Calculated properties

Na2BaU2O7 (space group I4/mmm) by r2SCAN+U => modulus of the barium nuclear quadrupole coupling e²Qq/h 15.8 MHz, highest Ba NQR frequency 7.92 MHz
monoclinic Rb<sub>5</sub>OsO<sub>6</sub> (space group C2/m, #12) by r2SCAN => J<sub>s</sub> 0.051 T
TcRu3 (space group P63/mmc) by r2SCAN => shear modulus 206 GPa, Young's modulus 514 GPa
UFe2Ge2 (space group I4/mmm, no. 139) by r2SCAN => magnetic moment per atom 0.50 μ_B/atom
orthorhombic ordered CdSe<sub>0.75</sub>Te<sub>0.25</sub> (space group Pmm2, #25) by r2SCAN => lattice parameter a 4.417 angstrom, length of lattice vector b 8.835 angstrom, cell parameter along the c axis 6.219 angstrom, volumetric mass density 5.570 g/cm3, average distance from each atom to its closest neighbor 2.679 angstrom
triclinic S<sub>4</sub>I<sub>2</sub>O<sub>15</sub> (space group P1, #1), conduction electrons by r2SCAN+SOC => Seebeck coefficient S at T = 600 K and doping concentration 1e+18 cm⁻³ -721 μV K⁻¹, Seebeck coefficient S at T = 600 K and doping concentration 1e+19 cm⁻³ -522 μV K⁻¹, Seebeck coefficient S at T = 600 K and doping concentration 1e+20 cm⁻³ -322 μV K⁻¹, Seebeck coefficient S at T = 600 K and doping concentration 1e+21 cm⁻³ -110 μV K⁻¹
Ga2TeS2 (space group Cc), at 300 K by r2SCAN+rVV10 => wavenumber below which modes carry 50% of the heat in a polycrystal with 100 nm grains 44 cm-1, wavenumber below which modes carry 90% of the heat in a polycrystal with 100 nm grains 87 cm-1
Pmmn Ag3Sn(100) on P6/mmm LaCu2(10-11) by r2SCAN+rVV10 => ideal work of separation 1.93 J m⁻², shortest interatomic distance across the interface 2.56 angstrom, Φ(Ag<sub>3</sub>Sn) − Φ(LaCu<sub>2</sub>) 1.39 eV
rhombohedral Ga<sub>7</sub>S<sub>10</sub> (space group R32, #155), at 600 K by r2SCAN => lattice thermal conductivity κ<sub>L</sub> 2.4 W m-1 K-1, lattice thermal conductivity without isotope scattering 2.4 W m-1 K-1, κ<sub>ph</sub> with boundary scattering for 100 nm grains 1.4 W m-1 K-1, phononic thermal diffusivity 1.4 mm²/s, volumetric heat capacity at constant volume 1.77 MJ/(m³ K), heat-capacity-weighted anharmonic linewidth (% of frequency) 2.4
Na2CeCl5 (space group Cmcm, no. 63) by r2SCAN+U => magnetic moment per atom 0.12 μ_B/atom
(101) tetragonal MnPt surface (space group P4/mmm, #123), MnPt-terminated, with MnPt beneath by r2SCAN => mean in-plane tensile surface stress 2.2 N/m
TaFeCoPt (space group Pmmm) by r2SCAN => plasma frequency 4.01 eV, v<sub>F</sub>,rms 5.40 ×10⁵ m/s, figure of merit ρ<sub>0λ</sub> 17.8 ×10⁻¹⁶ Ω m², smallest intraband plasma frequency 3.96 eV, largest principal plasma frequency 4.05 eV, ρ × λ (best axis) 16.8 ×10⁻¹⁶ Ω m²